DFT results

Within r2SCAN+rVV10, non-crystalline In0.7Hf0.3Ox (remark: a learned potential made the glass) is found to have a Cahill-Pohl lower limit to the thermal conductivity at 300 K of 0.84 W m-1 K-1, a glass-limit thermal conductivity from Cahill's formula for T ≫ Θ_D of 0.92 W m-1 K-1, a longitudinal elastic wave speed of 4.60 km s⁻¹ and a transverse elastic wave velocity of 2.34 km s⁻¹. Within r2SCAN+rVV10 with HSE06 band edges, interstitial hydrogen (H_i) in monoclinic SI2O6 [C2/c, monoclinic] is found to have a ZPL energy for hole capture by the -1 charge state of 1.66 eV, a relaxation energy for hole capture in charge state -1 of 0.64 eV, an emission peak energy for radiative hole capture in charge state -1 of 1.02 eV and an emission linewidth at 300 K for hole capture by the -1 charge state of 0.47 eV. Within DFT-r2SCAN, Y6PSe2S3 [C2/m] is found to have a plasma frequency of 3.92 eV, a v_F,rms of 5.90 ×10⁵ m/s, a product of resistivity and mean free path of 20.2 ×10⁻¹⁶ Ω m², a plasma frequency along the direction where it is lowest of 3.58 eV, a largest principal plasma frequency of 4.22 eV and a ρλ along the most favorable axis of 17.9 ×10⁻¹⁶ Ω m². Within r2SCAN+rVV10, monoclinic Rb2SrThS4 [P2/m, monoclinic] is found to have a d_NN(Th–S) of 2.76 Å, a d_NN(Sr–S) of 2.98 Å and a d_NN(Rb–S) of 3.27 Å. rhombohedral Ba3Sc4O9 [R-3, rhombohedral] was studied in DFT-r2SCAN, where its vib. free energy (50 K) equals 55 meV atom⁻¹, its vib. free energy (100 K) equals 53 meV atom⁻¹, its vib. free energy (200 K) equals 42 meV atom⁻¹, its vib. free energy (298 K) equals 22 meV atom⁻¹, its vib. free energy (600 K) equals -77 meV atom⁻¹ and its vib. free energy (1000 K) equals -265 meV atom⁻¹. Within r2SCAN+rVV10, monoclinic C7H7LiO4 [P21/c, monoclinic] is found to have a C44 of 4.4 GPa, a C55 of 6.0 GPa, a C66 of 10.6 GPa, a C15 of -4.4 GPa, a C25 of 1.8 GPa and a C35 of -3.5 GPa. tetragonal K2CdZnF6 [P4/mmm, tetragonal] was studied in DFT-r2SCAN, where its bulk modulus B equals 74 GPa. Within r2SCAN+rVV10 with HSE06 band edges, cubic zinc sulfide (110) deposited on cubic ScNiBi(110) is found to have a VBM of ZnS relative to ScNiBi of -2.41 eV and a CBM of ZnS relative to ScNiBi of 0.790 eV. hexagonal YCo3Ni2 [P6/mmm, hexagonal] (ferromagnetic alignment) was studied in LDA+SOC, where its DOS within ~0.2 eV of E_F equals 1.350 states/eV per atom and its largest on-site spin moment equals 1.382 Bohr magnetons. Within DFT-r2SCAN, orthorhombic Sr3MgAl [Cmcm, orthorhombic] is found to have a Re ε_r at 633 nm wavelength of -5.4 and an absorptive part ε_2 of the complex permittivity for 633 nm light of 7.4. Within DFT-r2SCAN, trigonal Ba3MgTaNbO9 [P3m1, trigonal] is found to have a formation enthalpy of -3.3 eV/atom. Within DFT-r2SCAN, rhombohedral Ca3MnNi8 [R3m, rhombohedral] is found to have a ⟨q_Bader⟩(Ca) of 1.25 e, a ⟨q_Bader⟩(Mn) of 0.59 e and a ⟨q_Bader⟩(Ni) of -0.54 e.